DFT results

Crystal, Symmetry, Case, Method, Mean lattice thermal conductivity at 300 K [W/(m K)], Lattice thermal conductivity across the c axis at 300 K [W/(m K)], Lattice thermal conductivity along the c axis at 300 K [W/(m K)], Mean lattice thermal conductivity at 300 K with a single isotope of each element [W/(m K)]
BGaNP, P3m1, P = 4 GPa, PET-MAD-S 1.6 (machine-learned potential), 139.5, 164.4, 89.59, 150.4
AsRbSn, P3m1, -, DFT-PBEsol, 2.212, 2.460, 1.717, 2.231